First-principles data

DFT (r2SCAN) predicts that Ba₂Ag₂Au (space group C2/m) has a reflectance (λ = 450 nm) of 47 %, a reflectance (λ = 550 nm) of 50 %, a reflectance (λ = 633 nm) of 57 % and a reflectance (λ = 650 nm) of 57 %. DFT (r2SCAN) gives FeCo₂Pd₂Pt (space group Cmmm) a volume per atom of 13.5 Å3/atom. hybrid DFT (HSE06) gives a random alloy of Cu₀.₆₂₅Ag₀.₃₇₅AlTe₂ (space group I4̄2d) a band gap to the lowest conduction band at (0.5, 0.5, 0) on the Brillouin zone boundary of 2.42 eV and a separation between the VBM and the conduction-band edge close to wave vector (0.06, 0, 1) of 2.55 eV. DFT (r2SCAN) predicts that HfPd14Zn (space group P4/mmm) has a Drude plasma energy ħΩ_p of 4.20 eV, an RMS Fermi velocity of 3.54 ×10⁵ m/s, a ρ0λ product of 11.8 ×10⁻¹⁶ Ω m², a minimum plasma frequency of 3.79 eV, a largest principal plasma frequency of 4.39 eV and a best-axis ρλ of 11.1 ×10⁻¹⁶ Ω m². DFT (r2SCAN) predicts that Bᵢ in Hf₂ZrNi₄Si₄ (space group Immm) has a single-atom boron binding energy in the host of -1.67 eV, a volume occupied by a single inserted B atom of 7.5 Å3 and a Δμ_tot of the cell upon incorporation of a single B atom of 0.00 Bohr magnetons. DFT (r2SCAN) gives TaNbPt₃ (space group P4mm) a ρ of 17.33 g cm⁻³, a mean NN distance of 2.731 Å, a cell length a of 3.383 Å, a lattice constant c of 14.38 Å and an average first-shell bond length around the Pt site of 2.795 Å. r2SCAN + SOC gives o-lithium tetrahydroborate a VB spin splitting of 0.00 meV, a linear-in-k valence-band spin-splitting parameter of 0.00 eV Å, a conduction-electron spin splitting of 0.00 meV and a spin-splitting parameter α of the conduction band of 0.00 eV Å. hybrid DFT (HSE06) predicts that TiPtAl₅ (space group P4/mmm) has a volume per atom of 16.3 Å3/atom. hybrid DFT (HSE06) predicts that SnSTe (space group F4̄3m) has a volume per atom of 29.1 Å3/atom. r2SCAN+rVV10 with HSE06 band edges gives Fm-3m Au(111) on R3c BiAlO3(11-20) (remark: this method failed a lab check: a barrier's change between two metals on one substrate) an n-SBH of 1.25 eV and a p-SBH of 2.43 eV. DFT (r2SCAN) predicts that La₆RuZn₂ (space group Amm2) has a lanthanum 5d occupation number per atom of 2.4, a normalized first moment of the occupied La 5d projected density of states about EF of -1.26 eV, a lanthanum 4f occupation number per atom of 0.1, a normalized first moment of the occupied La 4f projected density of states about EF of -1.14 eV, a ruthenium 4d occupation number per atom of 7.3 and a normalized first moment of the occupied Ru 4d projected density of states about EF of -2.12 eV. hybrid DFT (HSE06) gives a random alloy of SnSTe (Te content 50%) (space group Pnma) a calculated VBM–CBM gap of 1.07 eV. DFT (r2SCAN) predicts that Ca₃Cu₄Zn₄ (space group I4̄3m) has an interband ε2 at 3 eV of 6.6 and an interband ε2 at 5 eV of 4.2. r2SCAN+U gives MgCrSF5 (space group P1) a net spin moment of 0.00 μ_B/atom. r2SCAN+rVV10 with HSE06 band edges predicts that Cu on Bi's site in BiCuO2 (space group P21/m) (remark: further charges may be stable) has a number of singly occupied orbitals in the 0 charge state of 0.00, a number of singly occupied orbitals in the -1 charge state of 1 and a number of singly occupied orbitals in the -2 charge state of 0.00. DFT (r2SCAN) predicts that V₂Te₃ (space group P1̄) has an elastic modulus c25 of 1.1 GPa, an elastic modulus c26 of 6.5 GPa and an elastic modulus c35 of 1.7 GPa.